1. monoclinic SnGe5Si8 (Cm), neutral V(Si) (site 4 of 8), 42 atoms/cell: DFT (r2SCAN) (remark: doubtful: the moment doesn't fit the electron count, so bands are partly filled on this k-mesh) net spin magnetisation per cell 0.771 μ_B, maximum site-projected spin moment 0.240 μ_B
2. chalcopyrite copper indium diselenide, Co(In), 1/10 substitution: DFT (r2SCAN) net spin magnetisation per cell 2.015 μ_B, maximum site-projected spin moment 2.302 μ_B
3. tetragonal In3Ga2P4As (I-4m2), Si(As), 1/5 substitution: DFT (PBEsol) (remark: doubtful) net spin magnetisation per cell 0.500 μ_B, maximum site-projected spin moment 0.078 μ_B
4. monoclinic LaZnF5 (C2/c), neutral V(Zn), 28 atoms/cell: DFT (r2SCAN) net spin magnetisation per cell 2 μ_B, maximum site-projected spin moment 0.249 μ_B
5. triclinic CsAg3F6 (P1), Hg(Ag) (site 1 of 3), 1/9 substitution: vdW-DF-cx (remark: doubtful) net spin magnetisation per cell 0.000 μ_B, maximum site-projected spin moment 0.000 μ_B
6. kesterite-type copper zinc tin sulfide, Rh(Sn), 1/4 substitution: DFT (PBEsol) (remark: doubtful) net spin magnetisation per cell 0.991 μ_B, maximum site-projected spin moment 0.422 μ_B